## Zn3NiAl4 (P4/mmm)
BEEF-vdW results
unit-cell volume: 121.4 Å³
number of atoms in the cell: 8

## Pd3Pt3Y2 (Pmmm)
rMS-RPBEl results
unit-cell volume (8 atoms): 136.6 Å³

## Ir8Co8Sc6Si7 (Fm-3m)
r²SCAN results
unit-cell volume: 1607 Å³
number of formula units Z: 4
volume per atom: 13.85 Å³

## WAgO3 (Pm-3m)
LDA results
unit-cell volume (Z = 1): 56.94 Å³

## Al2Co (I4/mmm)
r²SCAN results
remark: doubtful: a missing or small moment may come from starting with too little spin, or none
unit-cell volume: 75.20 Å³
number of formula units Z: 2

## Pt2Hf3Mg (P4/mmm)
MS-PBEl results
unit-cell volume (6 atoms): 111.9 Å³

## NiNb2Si2 (Immm)
r2SCAN+rVV10 results
unit-cell volume: 140.5 Å³
number of atoms in the cell: 10

## Al2Cu2Ni (Cm)
MACE-MPA-0 (machine-learned potential) results
unit-cell volume (Z = 2): 125.0 Å³